Calculated properties

rhombohedral TiSn2S3Se3 (R3, #146) by r²SCAN+D3(BJ) -> unit cell volume (hexagonal axes) 639.8 Å³, number of atoms in the cell 27
1T-GeS2 (P-3m1, #164) by r²SCAN+rVV10 -> volume of the unit cell 59.46 Å³, number of formula units Z 1, volume per atom 19.82 Å³